Simulation summary

When CaF2-type PtAl2 is calculated with PBE, the cell volume is 212.2 Å³ and the number of atoms in the cell is 12.
We ran r2SCAN+rVV10 on HfSnMoTe6 (space group P3, No. 143) and found that its cell volume V (Z = 4) is 1110 Å³.
When CdY2Cu2 (space group P4/mbm, No. 127) is calculated with PBEsol, the cell volume V (10 atoms) is 202.8 Å³ and the volume per atom is 20.28 Å³.
When LuScTa2O8 (space group P2, No. 3) is calculated with PBE, the conventional cell volume (12 atoms) is 148.3 Å³.
We ran PBE+D3(BJ) on Sn2PtS5Se (space group Cm, No. 8) and found that its volume of the unit cell (18 atoms) is 386.2 Å³.
When Ba4MgTe5 (space group R-3m, No. 166) is calculated with r2SCAN, the volume of the conventional unit cell (hexagonal axes) is 1204 Å³, the number of formula units Z is 3 and the volume per atom is 40.12 Å³.
When Rh2Te (space group Fm-3m, No. 225) is calculated with r2SCAN, the volume of the conventional unit cell (Z = 4) is 216.7 Å³.
When SnGe3S2Se2 (space group Imm2, No. 44) is calculated with PBE, the unit cell volume (16 atoms) is 385.0 Å³.
When Sb3AsTe3 (space group R3m) is calculated with r2SCAN, the unit-cell volume (hexagonal axes, 21 atoms) is 660.0 Å³.
We ran PBEsol on Ga3NSb2 (space group I-4m2) and found that its unit-cell volume is 260.7 Å³, its number of formula units Z is 2 and its volume per atom is 21.72 Å³.
We ran PBEsol on NiAs-type AlAs and found that its cell volume V (4 atoms) is 71.97 Å³.
We ran PBEsol on KNbO3 (space group Pnma, No. 62) and found that its cell volume is 256.4 Å³ and its number of atoms in the cell is 20.